Calculated properties

Formula & Space group & Functional & Remark & Result \\
\hline
SrRu2GeAs & I4mm & PBEsol & - & conventional cell volume (10 atoms) 186.5 Å³ \\
Fe13V8O32 & C2/m & r2SCAN & - & volume of the unit cell (Z = 2) 1145 Å³ \\
Y$_{4}$SrS$_{5}$ & I4/mmm & r2SCAN & - & unit-cell volume 442.6 Å³; number of atoms in the cell 20 \\
Pd$_{2}$ZrMg & P6$_{3}$/mmc & PBEsol & - & unit cell volume (8 atoms) 140.2 Å³; volume per atom 17.52 Å³ \\
B33 NiZr & - & r2SCAN+rVV10 & - & cell volume V (8 atoms) 131.1 Å³; volume per atom 16.39 Å³ \\
ZrW3Si2Ge2 & Pmm2 & PBEsol & - & volume of the conventional unit cell 126.0 Å³; number of atoms in the cell 8 \\
Co3AuN & Pm-3m & r2SCAN & - & volume of the unit cell (Z = 1) 55.95 Å³ \\
ReTiB2 & Amm2 & r2SCAN+rVV10 & - & volume of the unit cell (Z = 2) 79.04 Å³ \\
SnTi$_{2}$MgSrO$_{8}$ & Cm & PBEsol & - & unit cell volume 325.9 Å³; number of formula units Z 2 \\
SnCs$_{2}$IBr$_{3}$ & I4mm & r2SCAN+rVV10 & - & unit-cell volume 611.8 Å³; number of formula units Z 2 \\
ordered Cd$_{0.5}$Hg$_{0.5}$S$_{0.5}$Se$_{0.5}$ & Ima2 & PBEsol & - & cell volume 857.9 Å³; number of atoms in the cell 32 \\
Mo$_{5}$V$_{4}$ & C2/m & vdW-DF2 & - & volume of the unit cell 279.7 Å³; number of formula units Z 2; volume per atom 15.54 Å³ \\
AlYSc$_{2}$O$_{6}$ & R3 & PBE & - & volume of the conventional unit cell (hexagonal axes) 345.0 Å³; number of formula units Z 3 \\
Rh$_{2}$Fe & Cm & r2SCAN & - & volume of the conventional unit cell 160.1 Å³; number of formula units Z 4 \\
Re$_{2}$Mg$_{2}$Si$_{2}$C & I4/mmm & r2SCAN & - & unit-cell volume 218.5 Å³; number of atoms in the cell 14 \\
ZnAu$_{3}$ & P4/mmm & r2SCAN+SOC & - & cell volume V (Z = 1) 65.73 Å³ \\
Zr$_{2}$OS$_{3}$ & C2/m & r2SCAN & - & conventional cell volume 454.8 Å³; number of formula units Z 4 \\
NaRbO & R$\bar{3}$m & TPSS & doubtful: it relaxed to a cell whose proportions differ from the given one's by over 8% & conventional cell volume (hexagonal axes) 441.4 Å³; number of atoms in the cell 18; volume per atom 24.52 Å³ \\
HgAu$_{2}$P$_{2}$ & Cmcm & r2SCAN & - & unit cell volume 420.4 Å³; number of formula units Z 4 \\
TaIr$_{2}$HfSr$_{4}$O$_{12}$ & P$\bar{1}$ & r2SCAN & - & volume of the conventional unit cell (20 atoms) 255.6 Å³ \\
ordered As$_{2}$Te$_{2}$Se$_{0.5}$S$_{0.5}$ & P2/m & LDA & - & cell volume (10 atoms) 250.4 Å³ \\
K$_{2}$MgFeC$_{6}$N$_{6}$ & P2$_{1}$/c & r2SCAN & - & cell volume V (Z = 2) 499.2 Å³ \\
Pd3Fe & I4/mmm & MACE-MPA-0 (machine-learned potential) & - & unit cell volume 118.0 Å³; number of atoms in the cell 8; volume per atom 14.74 Å³ \\
vacancy-ordered double perovskite cesium hexachlorostannate & - & PBE & - & volume of the unit cell 1239 Å³; number of formula units Z 4 \\
In$_{2}$CuAsTe$_{2}$ & I$\bar{4}$m2 & r2SCAN & - & unit cell volume (Z = 2) 356.6 Å³ \\
spinel cobalt gallate & - & HSE06 & - & volume of the unit cell (Z = 8) 581.8 Å³; volume per atom 10.39 Å³ \\
Ga$_{4}$Co$_{3}$Mn & P4/mmm & optB86b-vdW & - & unit-cell volume (8 atoms) 95.90 Å³; volume per atom 11.99 Å³ \\
Sn$_{2}$InAgSr & I$\bar{4}$m2 & r2SCAN & - & unit cell volume 280.7 Å³; number of formula units Z 2 \\
CoMnAs$_{4}$ & P2/m & PBEsol & - & volume of the conventional unit cell (6 atoms) 89.75 Å³ \\
NbNiSr$_{2}$O$_{6}$ & I4/mcm & r2SCAN & - & volume of the conventional unit cell (40 atoms) 480.4 Å³ \\
Cs4BiNbI12 & #166 & r2SCAN & - & cell volume (hexagonal axes) 2537 Å³; number of formula units Z 3 \\
ordered In$_{0.25}$Al$_{0.75}$As & P3m1 & PBEsol & - & unit cell volume (8 atoms) 192.7 Å³ \\